First-principles data

compound; symmetry; method; formation energy [eV per atom]; experiment
RhF6 (rhodium hexafluoride); R-3, no. 148; r2SCAN meta-GGA; -1.43; -
BaCu2SnSe4 (copper barium tin selenide); I222, no. 23; r2SCAN meta-GGA; -0.84; -
Nb3TcB2As2; P3m1, no. 156; r2SCAN meta-GGA; -0.64; -
β-platinum(IV) oxide; -; HSE06 hybrid DFT; -0.48; PtO2 (phase not stated): formation enthalpy = -133.98 kJ/mol, or -0.46287 eV/atom (298 K)
WGeSi; I4mm, no. 107; r2SCAN meta-GGA; -0.06; -
inverse perovskite Sc3InN; -; r2SCAN meta-GGA; -1.27; -
Li2ZnGeS4; Pc, no. 7; r2SCAN+rVV10; -1.04; -
Na2MnP2O7 (sodium manganese pyrophosphate); C2/c, no. 15; r2SCAN+U; -2.45; -